r2SCAN + SOC gives Ni9Zn2Al in P4/mmm a spin part of the magnetisation of 0.34 T.
HSE predicts that ScSeCl in F-43m has a crystal density of 3.915 g/cc, a nearest-neighbor distance averaged over all atoms of 2.800 Å, a unit-cell edge length a of 6.466 Å and a mean bond length between the Sc site and its 8 nearest neighbours of 2.800 Å.
GGA-PBEsol gives Zr2MnZn3 in R-3m an elastic stiffness c33 of 219.7 GPa, an elastic stiffness c44 of 83.95 GPa, a largest on-site spin moment of 2.611 μ_B, a Poisson's ratio from the Hill-averaged bulk and shear moduli of 0.248, an isotropic aggregate VP of 5.285 km s⁻¹ and a transverse elastic wave velocity in the polycrystal of 3.059 km s⁻¹.
HSEsol gives BaAs2S4 in P21/c an enthalpy of formation of -0.85 eV per atom.
r2SCAN with HSE06 band edges predicts that nitrogen substituting for sulfur in Cu2CdGeSe2S2 in Fmm2 has an ε(-1/0) − Ev of 0.05 eV and an Ec − ε(-1/0) of 1.17 eV.
r2SCAN+rVV10 with HSE06 band edges gives Ag vacancy in BaYAgSe3 in Cmcm an ε(-1/0) − Ev of 0.03 eV and an Ec − ε(-1/0) of 2.04 eV.
AMSET (on r2SCAN's bands) predicts that InGeSe3 in R-3 (wavelength: 470, thickness: 400, diameter: 20, bias: 0.8, gap: HSE06, bands: semilocal) has a μe in the photodiode of 314.0 cm²/Vs and a hole mobility in the photodiode of 26.6 cm²/Vs.
r2SCAN+rVV10 shifted to the HSE06 gap predicts that ordered Rb0.5K0.5EuBi in P4mm has a refractive index at 589 nm (E ⊥ c) of 2.62 and a c-axis refractive index at 589 nm of 2.63.
HSE gives Cs2PtSb2 in Cmcm a calculated direct band gap of 1.43 eV, a calculated Eg (with SOC) of 1.20 eV and a calculated Eg^dir (with SOC) of 1.33 eV.
r2SCAN+rVV10 predicts that BaGa2Se4(001) surface in Cccm (terminated by half a plane of Ba over Se, from the bulk band edges) has a surface IP of 4.29 eV.
LDA predicts that TiZrSnS6 in Cm (+1.6% equibiaxial strain in (001)) has a calculated bandgap of 0.41 eV.
r2SCAN+U predicts that O3-NaVO2 has a crystal density of 4.21 g/cc and an energy relative to competing phases of -51 meV per atom.